DFT results

DFT-r2SCAN run on La4IrGe2 (C2/m) finished: 5d-projected local density of states at the Fermi level per eV per lanthanum atom = 1.00, 4f-projected local density of states at the Fermi level per eV per lanthanum atom = 0.089, 5d-projected local density of states at the Fermi level per eV per iridium atom = 0.15, 4s-projected local density of states at the Fermi level per eV per germanium atom = 0.032, 4p-projected local density of states at the Fermi level per eV per germanium atom = 0.24
DFT-r2SCAN run on Sr4Pt2Al3 (C2/m) finished: G = 20.8 GPa, E = 52.8 GPa, Poisson's ratio (μ) = 0.27, calculated density = 5.44 g/cm3, bulk modulus of elasticity = 36.6 GPa, universal anisotropic index = 0.90